## monolayer SnS on 1T-TaSe2
r2SCAN+rVV10 results
work per unit area to rigidly separate the interface: 0.382 J m⁻²
interlayer distance: 3.067 Å
contact work function: 4.827 eV

## TaSnO3 (space group C2), C-for-O substitution, 4c position, (x, y, z) = (0.14, 0.03, 0.33), growth chemical potentials minimizing the defect's E_form
r2SCAN with HSE06 band edges results
formation energy (charge +2, Fermi level at VBM): 3.69 eV
formation energy (charge +1, Fermi level at VBM): 3.75 eV
formation energy (charge 0, Fermi level at VBM): 3.81 eV

## 42.7La2O3-16.2Nb2O5-29.1SiO2-12Bi2O3 glass (mol%)
r2SCAN+rVV10 results
remark: a learned potential made the glass
high-frequency dielectric constant ε_∞: 4.07
relative permittivity ε_r (static): 21.3

## CuSrF4 (space group Cmc2_1)
r2SCAN results
hole effective mass along a: 7.6 m_e

## V2Zn2Se3S3 (space group Pm)
MACE-MPA-0 (machine-learned potential) results
volume per atom: 20.9 A^3/atom

## 53Al2O3-17.9Y2O3-29.1HfO2 glass (mol%)
r2SCAN+rVV10 results
remark: a learned potential made the glass
harmonic vibrational heat capacity per unit mass at 500 K: 0.608 J/(g K)
harmonic vibrational heat capacity per unit mass at 600 K: 0.635 J/(g K)

## VTaAg6S8 (space group P-4m2)
r2SCAN+SOC results
remark: The undoped crystal's own electrons and holes change the coefficient by 10 μV/K or more up to 10¹⁸ per cm³ at 900 K, and the second set's often at heavier doping and lower temperature too. Those values hang on the gap, and on giving electrons and holes the same relaxation time. r2SCAN usually makes a gap too narrow. HSE06 gives these bands a gap of 1.84 eV
a-axis electrical conductivity per relaxation time σ/τ of the undoped material at 600 K: 0.00092 ×10¹⁸ per Ω m s
a-axis electrical conductivity per relaxation time σ/τ of the undoped material at 900 K: 0.037 ×10¹⁸ per Ω m s
intrinsic c-axis conductivity normalised by the relaxation time τ at 600 K: 0.0013 ×10¹⁸ per Ω m s
intrinsic c-axis conductivity normalised by the relaxation time τ at 900 K: 0.051 ×10¹⁸ per Ω m s

## MgIn4Bi (space group Cmcm)
r2SCAN results
shortest In–In distance: 2.98 Å
distance between the nearest magnesium and indium atoms: 3.16 Å
distance between the nearest magnesium and bismuth atoms: 3.27 Å

## BeCN2 (space group I-42d), at 600 K
r2SCAN results
lattice thermal conductivity κ_L of an individual 100 nm crystallite along the a axis: 6.0 W/m-K
lattice thermal conductivity κ_L of an individual 100 nm crystallite along the b axis: 6.0 W/m-K
lattice thermal conductivity κ_L of an individual 100 nm crystallite along the c axis: 11 W/m-K

## BiAuSr (space group P6_3/mmc)
r2SCAN+rVV10 results
density of states at the Fermi level with spin-orbit coupling: 0.03 per eV per atom

## Bi4Mg2SrBa (space group I4mm), Pb-for-Bi substitution (site 2 of 3), substituted fraction x = 1/20
mBEEF results
remark: doubtful: it includes the strain energy of another functional's geometry
substitution energy: 0.85 eV

## Pt2Ca2Si (space group C2/c)
r2SCAN results
remark: metallic, and in good metals electrons carry most of the heat
K/μ: 2.15
longitudinal sound velocity v_L: 4.23 km s⁻¹
transverse wave speed c_T: 2.27 km s⁻¹
mean sound velocity v_m: 2.53 km s⁻¹
Debye temperature (Θ_D): 275 K
lower limit of lattice thermal conductivity: 0.65 W/m-K